DFT results

compound; symmetry; system; functional; remark; result
Ga₇Se₁₀; R32; Br_Se, 9d site (0.59, 0, 0), growth conditions most favorable to the defect; r2SCAN+rVV10 with HSE06 band edges; further charges may be stable; formation energy for EF in the middle of the band gap 0.72 eV
RhPSe; P2₁3; Vac_Se, in the growth limit that most favours this defect; r2SCAN with HSE06 band edges; further charges may be stable; formation energy for EF in the middle of the band gap 3.02 eV
Hf4ZrRu5; P4/mmm; -; DFT (r2SCAN); -; "Hf 5d electron count per atom (filled states) 2.8; DOS-weighted average of E − EF over occupied Hf 5d states -3.12 eV; Zr 4d electron count per atom (filled states) 2.9; DOS-weighted average of E − EF over occupied Zr 4d states -3.01 eV; Ru 4d electron count per atom (filled states) 7.4; DOS-weighted average of E − EF over occupied Ru 4d states -2.91 eV"
Cs₂CrCl₅·4H₂O; C2/c; -; hybrid DFT (HSE06); -; computed bandgap 4.67 eV
Ag₂Cu₂TiS₄; I-42m; -; DFT (r2SCAN); -; "average self-force constant of Ag 43 N/m; average self-force constant of Cu 76 N/m; average self-force constant of Ti 291 N/m; average self-force constant of S 146 N/m"
CdPtGeO5; C2/c; interstitial H; r2SCAN with HSE06 band edges; -; "number of unpaired electrons per defect of charge +1 0.00; number of unpaired electrons per defect of charge 0 1; number of unpaired electrons per defect of charge -1 0.00"
magnesium dititanate (MgTi₂O₅); Cmc2₁; n-type conduction; HSE06 + SOC; -; "Seebeck coefficient at 900 K and a carrier concentration of 1e+18 cm⁻³ -786 μV K⁻¹; Seebeck coefficient at 900 K and a carrier concentration of 1e+19 cm⁻³ -587 μV K⁻¹; Seebeck coefficient at 900 K and a carrier concentration of 1e+20 cm⁻³ -389 μV K⁻¹; Seebeck coefficient at 900 K and a carrier concentration of 1e+21 cm⁻³ -195 μV K⁻¹"
Mn₃FeGe₃; Cmcm; -; DFT (r2SCAN); -; "crystal density 7.13 g cm⁻³; decomposition energy ΔEd (compound minus competing phases) 68 meV per atom; cohesive energy 3.81 eV per atom; electronic density of states at the Fermi level N(EF) 0.47 per eV per atom"
BaYGaS₄; P2₁/m; valence-band holes; HSE06 + SOC; -; "Seebeck coefficient at 900 K and a carrier concentration of 1e+18 cm⁻³ 683 μV K⁻¹; Seebeck coefficient at 900 K and a carrier concentration of 1e+19 cm⁻³ 484 μV K⁻¹; Seebeck coefficient at 900 K and a carrier concentration of 1e+20 cm⁻³ 288 μV K⁻¹; Seebeck coefficient at 900 K and a carrier concentration of 1e+21 cm⁻³ 99 μV K⁻¹"
LaRhGa; P4/nmm; (100) surface, 4.3 Å film; hybrid DFT (HSE06); -; E_vac − EF 3.36 eV
Nb₂AlC MAX phase; P6₃/mmc; dilute Si impurity; DFT (r2SCAN); "it replaces Al; with a chemical potential of -0.49 eV for the replaced atom"; solution enthalpy referenced to the pure solute element -0.32 eV
Li₂CeP₂; P-3m1; -; r2SCAN + SOC; The undoped crystal's own electrons and holes change the coefficient by 10 μV/K or more up to 10¹⁸ per cm³ at 600 K and up to 10¹⁹ at 900 K, and the second set's often at heavier doping and lower temperature too. Those values hang on the gap, and on giving electrons and holes the same relaxation time. r2SCAN usually makes a gap too narrow. HSE06 gives these bands a gap of 1.36 eV; "relaxation-time-normalized electrical conductivity of the undoped crystal parallel to the a axis at 600 K 0.014 ×10¹⁸ per Ω m s; relaxation-time-normalized electrical conductivity of the undoped crystal parallel to the a axis at 900 K 0.36 ×10¹⁸ per Ω m s; undoped electrical conductivity over relaxation time along the c axis at 600 K 0.014 ×10¹⁸ per Ω m s; undoped electrical conductivity over relaxation time along the c axis at 900 K 0.36 ×10¹⁸ per Ω m s"
NbCo₂Fe; P4/mmm; -; hybrid DFT (HSE06); "not the ground state; doubtful: it includes the strain energy of another functional's geometry"; E_f -0.22 eV per atom
Ba₂V₄Te₃O₁₈; C2/c; -; DFT (r2SCAN); -; "dimensionless Fröhlich coupling strength for electrons 9.26; mean longitudinal optical phonon energy 53 meV"
ordered Cs₀.₅K₀.₅NbO₃; R3m; -; DFT (r2SCAN); without LO-TO splitting; maximum zone-center phonon frequency (no LO-TO splitting) 857 cm^-1
Sr₄Ga(CN₂)N₃; P2₁/c; -; r2SCAN shifted to the HSE06 gap; -; "refractive index in the long-wavelength limit 2.20; high-frequency dielectric constant 4.83; n(589 nm) 2.32; birefringence in the long-wavelength limit 0.181; birefringence at 589 nm 0.197; direct-transition absorption onset at α = 1 × 10⁴ cm⁻¹ 3.15 eV"
ordered Sc₂AsTe₀.₅Se₀.₅; P2/m; -; DFT (r2SCAN); -; "modulus of elasticity in shear 54.2 GPa; Young's modulus of elasticity 133 GPa; Poisson's ratio (μ) 0.23; crystal density 5.11 g cm⁻³; hydrostatic bulk modulus 82.3 GPa; universal elastic anisotropy (AU) 0.46"
Hf₃AuGa₃; C2/m; -; PET-OMat-S (machine-learned potential); -; wavenumber of the lowest-lying optical phonon at the Brillouin zone centre (negative if imaginary) 48.58 cm^-1
Y5PdS4; C2/m; -; DFT (r2SCAN); -; "modulus of elasticity in shear 48.4 GPa; Young's modulus of elasticity 122 GPa; Poisson's ratio (μ) 0.27; crystal density 5.16 g cm⁻³; hydrostatic bulk modulus 87.1 GPa; universal elastic anisotropy (AU) 0.76"
Co3GaC; Pm-3m; Co and Ga on each other's sites, charge: 0; DFT (r2SCAN); -; total energy change on exchanging the positions of two nearby atoms 2.60 eV
K₂SrMnBr₆; P2₁/c; -; r2SCAN+U+rVV10; -; E_f -1.89 eV per atom
BaV₂As₂O₁₁; R-3m; -; hybrid DFT (HSE06); -; wavenumber of the lowest-lying optical phonon at the Brillouin zone centre (negative if imaginary) -609.2 cm^-1
FeRh₄Ga₅; P4/mmm; -; DFT (r2SCAN); -; net magnetic moment μ 0.00 Bohr magnetons per atom
Ba₂MnHfSe₅; Cmc2₁; -; r2SCAN+rVV10; -; conduction-band effective mass 0.50 m_e